formula  space group  case  method  result
CsGaS<sub>2</sub>-mC16  -  -  DD-r2SCANH with spin-orbit coupling  calculated band gap 5.57 eV
WMoTe<sub>4</sub>  P-6m2, No. 187  -  LAK  calculated widest gap near the Fermi level 0.858 eV; calculated gap between filled and empty levels 0.858 eV
Gd2CoMnO6  P21/c  -  PBE  volume 11.3 Å³/atom
Sc<sub>2</sub>InAlN<sub>4</sub>  Cmmm, No. 65  -  PBEsol  calculated band gap 0.86 eV
La<sub>2</sub>AlO<sub>3</sub>N  I4mm, No. 107  -  HSE06  calculated band gap 2.20 eV
AlBP<sub>2</sub>  P-4m2, No. 115  +1% strain applied along the [100] axis  LDA (VWN)  calculated band gap 0.52 eV
BaAu<sub>2</sub>H  Imm2, No. 44  -  r²SCAN  volume 22.2 Å³/atom
cubic boron arsenide  -  +4.5% strain applied along the [111] axis  GFN1-xTB (tight binding)  hole mass (harmonic mean over directions) 0.215 m_e; energy relative to the unstrained cell 26.47 meV/atom; uniaxial stress, positive in tension 13.92 GPa